Computed values

AuGaSe2 [P42/m] by r²SCAN => entropy at 298.15 K 167.80 J/(mol K)
CoMn [P-6m2, No. 187] by PET-OMAD-S (machine-learned potential) => entropy at 298.15 K 46.98 J/(mol K)
MgBa2H6 [P-3m1, No. 164] by PBEsol => entropy at 298.15 K 136.35 J/(mol K)
Sc2RuCo [P4/mmm] by PET-OMAD-S (machine-learned potential) => entropy at 298.15 K 118.76 J/(mol K)
In2CaAs2 [R-3m, No. 166] by r²SCAN => entropy at 298.15 K 190.95 J/(mol K)
CaAuAs [P63mc] by PBEsol => entropy at 298.15 K 124.62 J/(mol K)
HgMgS2 [P3m1] by PBEsol => entropy at 298.15 K 140.24 J/(mol K)
Pt2Rh [P-3m1, No. 164] by r²SCAN => entropy at 298.15 K 116.88 J/(mol K)